According to r2SCAN, Ca4O3F2 [C2/m] (at 300 K) has a median free path (heat carriers) of 22 nm, a median speed (heat carriers) of 3.4 km/s and a median lifetime (heat carriers) of 5.4 ps.

According to r2SCAN, monoclinic Cu$_5$Ge$_2$Se$_7$ [No. 5] has a volume of 21.3 Å³ per atom.

At the HSE06+D3(BJ) level, triclinic ordered P$_2$Se$_{0.25}$S$_{0.75}$ [No. 1] shows a mean electron mass of 0.29 electron masses.

At the r2SCAN level, HfAs2 [I4/mcm] shows a resistivity times mean free path along worst axis of 47.5 ×10⁻¹⁶ Ω m².